Calculated properties

Calculations on Cd3Na14Sb4O20 (space group P-1, triclinic) with r2SCAN meta-GGA yield a ΔEf of -1.70 eV atom⁻¹.

With r2SCAN+rVV10, we obtain for LiCu4B10C10N10I5 (space group Pm) a ΔEf of -0.78 eV atom⁻¹.

With r2SCAN+rVV10, we obtain for Tl5Te2Br (space group I4/mcm, tetragonal) a ΔEf of -0.50 eV atom⁻¹. Measurements on it find a formation enthalpy of -344.5 kJ/mol, or -0.4463 eV/atom (298 K, EMF).

Calculations on vanadium chromium carbide (V2Cr2C3) (space group C2/m, monoclinic) with r2SCAN meta-GGA yield a ΔEf of -0.31 eV atom⁻¹.

With r2SCAN+rVV10, we obtain for Zn5Te3Se2 (space group I4/mmm) a ΔEf of -0.39 eV atom⁻¹.

Calculations on the Ti-Al-Sn compound Ti5AlSn3 (space group P63/mcm, hexagonal) with r2SCAN meta-GGA yield a ΔEf of -0.43 eV atom⁻¹.

With revTPSS, we obtain for CaPdSi (space group P21/c) a ΔEf of -0.77 eV atom⁻¹.

With r2SCAN meta-GGA, we obtain for scandium nickel antimonide (Sc6NiSb2) (space group P-62m, hexagonal) a ΔEf of -0.70 eV atom⁻¹.

Calculations on ordered Mg0.5Cd0.5Te (space group Pmn21, orthorhombic) with r2SCAN+rVV10 yield a ΔEf of -0.77 eV atom⁻¹.

With WC, we obtain for the Ta-Au compound Ta3Au2 (space group I4/mmm, tetragonal) (remark: doubtful: it includes the strain energy of another functional's geometry) a ΔEf of -0.17 eV atom⁻¹.

Calculations on potassium calcium rhodium hydride (KCaRhH6) (space group F-43m, cubic) with r2SCAN meta-GGA yield a ΔEf of -0.53 eV atom⁻¹.

Calculations on the Sr-La-Rh compound SrLaRh (space group Cmcm, orthorhombic) with r2SCAN meta-GGA yield a ΔEf of -0.49 eV atom⁻¹.

With DFT (PBEsol), we obtain for lanthanum gallium oxide (La4Ga2O) (space group I4/mmm, tetragonal) a ΔEf of -1.10 eV atom⁻¹.

Calculations on VCr2 (space group C2/m) with RPA@r2SCAN yield a ΔEf of -0.08 eV atom⁻¹.

Calculations on Al3InBN5 (space group Cm, monoclinic) with vdW-DF3-opt1 (remark: doubtful: it includes the strain energy of another functional's geometry) yield a ΔEf of -1.06 eV atom⁻¹.

With LAK, we obtain for monoclinic diboron trisulfide a ΔEf of -0.52 eV atom⁻¹. When it is measured, the formation enthalpy is -60.4 kcal/mol (298.15 K, crystalline).